Simulation summary

When Pr3Ga3Ge2O10S3 [P-62c] is calculated with BEEF-vdW, the cell volume per atom is 16.2 Å³ per atom. We ran r2SCAN on PtInGe [R-3m] and found that its DOS(E$_F$) (with SOC) is 0.32 per eV per atom. When BrO$_3$Rb [R3m, #160] is calculated with r2SCAN, the cell volume per atom is 18.0 Å³ per atom. We ran r2SCAN+rVV10 on Hf$_4$SnTe$_5$ [C2/m, #12] and found that its g(E$_F$) is 0.38 per eV per atom.